NaSr3TaS6 (R-3c)
functional: r²SCAN
EFG tensor eigenvalue V$_{zz}$ for S: 2.44 ×10²¹ V/m²
(V$_{xx}$ − V$_{yy}$)/V$_{zz}$ at the S site: 0.45
S quadrupolar coupling magnitude: 4.10 MHz
highest NQR transition frequency for S: 2.12 MHz

K$_{2}$EuF$_{6}$ (Immm), 300 K
functional: r²SCAN
3rd-order/2nd-order force ratio in percent for thermal displacements with classical statistics: 26
four-phonon share of heat-carrying phonon scattering in per cent: 11
wave-like tunneling share of κ$_{L}$ in percent: 11

In2S5 (Cc)
functional: r2SCAN+rVV10
atomic volume: 24 Å³/atom

Cu$_{2}$ZnSnS$_{2}$Te$_{2}$ (Fmm2)
functional: r²SCAN
atomic volume: 24 Å³/atom

SrCuAu (P-6m2)
functional: r²SCAN
EFG tensor eigenvalue V$_{zz}$ for Sr: -2.59 ×10²¹ V/m²
(V$_{xx}$ − V$_{yy}$)/V$_{zz}$ at the Sr site: 0.00
Sr quadrupolar coupling magnitude: 19.1 MHz
highest NQR transition frequency for Sr: 3.18 MHz
EFG tensor eigenvalue V$_{zz}$ for Cu: 5.31 ×10²¹ V/m²
(V$_{xx}$ − V$_{yy}$)/V$_{zz}$ at the Cu site: 0.00

V$_{3}$Te$_{2}$ (I4/mmm)
functional: r2SCAN+rVV10
net magnetic moment μ: 0.2 μB per atom

IrIn$_{2}$ (C2/m), ε$_{biax}$ = +4.5% in the (001) plane, all other strains zero
functional: HSE06
density of states N(E) averaged over approximately E$_{F}$ ± 0.2 eV: 0.382 states/eV per atom
E(ε) − E(0): 54.15 meV per atom
average in-plane stress (tensile positive): 8.285 GPa

SrCuGe (P6$_{3}$/mmc), (11-20) in-plane biaxial strain of -0.8%
functional: r²SCAN
remark: without LO-TO splitting
highest optical phonon frequency at Γ: 226 cm⁻¹

LaTiIr$_{2}$Al (I-4m2)
functional: r²SCAN
bulk modulus: 141 GPa

P63/mmc CaIn2P2(10-10) on P-4m2 AlInAs2(100) [zincblende (110)]
functional: r2SCAN+rVV10 with HSE06 band edges
valence band offset ΔE$_{v}$ (positive if lower in AlInAs$_{2}$): 0.93 eV
conduction band offset ΔE$_{c}$ (positive if lower in AlInAs$_{2}$): 0.68 eV

filled skutterudite NaFe$_{4}$Sb$_{12}$
functional: r²SCAN
net magnetic moment μ: 0.0 μB per atom

In$_{2}$O(PO$_{4}$) (P-1)
functional: r²SCAN
average phonon frequency of the In atoms: 152 cm⁻¹
average phonon frequency of the P atoms: 639 cm⁻¹
average phonon frequency of the O atoms: 492 cm⁻¹

Mg$_{3}$BN$_{3}$ (magnesium boron nitride) (P4/mmm)
functional: LDA
calculated energy gap: 0.2 eV

CsCr(SO4)2 (C2/m)
functional: HSE06, on the structure from r2SCAN+U
high-frequency dielectric constant: 2.62

Zn$_{2}$SnTe$_{4}$ (P-42m)
functional: r2SCAN+rVV10
phonon contribution to the Helmholtz free energy (T = 50 K): 20 meV per atom
phonon contribution to the Helmholtz free energy (T = 100 K): 13 meV per atom
phonon contribution to the Helmholtz free energy (T = 200 K): -15 meV per atom
phonon contribution to the Helmholtz free energy (T = 298 K): -55 meV per atom
phonon contribution to the Helmholtz free energy (T = 600 K): -220 meV per atom
phonon contribution to the Helmholtz free energy (T = 1000 K): -500 meV per atom

Zn(OH)2 (P212121)
functional: r²SCAN
EFG tensor eigenvalue V$_{zz}$ for Zn: -1.91 ×10²¹ V/m²
(V$_{xx}$ − V$_{yy}$)/V$_{zz}$ at the Zn site: 0.17
Zn quadrupolar coupling magnitude: 5.62 MHz
highest NQR transition frequency for Zn: 1.68 MHz

Na$_{2}$Sc$_{2}$TeS$_{6}$ (C2/m)
functional: r²SCAN
m$_{h}$* along b: 0.77 m_e
hole effective mass at 5 degrees from the crystallographic a direction: 0.99 m_e
effective hole mass along a direction tilted 5° from the normal to the a–b plane: 7.4 m_e

half-Heusler HfIrSb (F-43m)
functional: PET-OMAD-S (machine-learned potential)
lowest optical-branch frequency at the BZ center (negative for an imaginary mode): 155.1 cm⁻¹

Ba3Pb2Nb4O15 (P3m1)
functional: r²SCAN
effective mass of electrons: 0.92 m_e

MoSTe on WTeSe
functional: r2SCAN+rVV10 with HSE06 band edges
remark: this method failed a lab check: barrier for holes
valence band offset ΔE$_{v}$ (positive if lower in MoSTe): -0.591 eV

PrRu4Sb12 (Im-3), (100) surface
functional: r²SCAN
surface energy σ: 0.9 J/m2

MgAmSi$_{2}$O$_{6}$ (C2/c)
functional: r2SCAN shifted to the HSE06 gap
calculated absorption edge offset above E$_{g}$: 1.38 eV
lowest photon energy with direct absorption coefficient α$_{dir}$ ≥ 10 μm⁻¹: 3.76 eV
direct absorption coefficient at 589 nm: 0.10 per μm
photovoltaic efficiency limit of a 0.5 μm film from direct optical transitions: 7.0 %

Mg2PdSi (R3m)
functional: r²SCAN
spectral extent of optical hyperbolicity: 0.01 eV
average interband contribution to Im(ε) in the 800–2500 nm range: 8.0

Re$_{3}$S$_{4}$Br (P2$_{1}$/c)
functional: r²SCAN
effective mass of holes in the a direction: 2.6 m_e
m$_{h}$* along b: 13 m_e
m$_{h}$* (⊥ ab plane): 14 m_e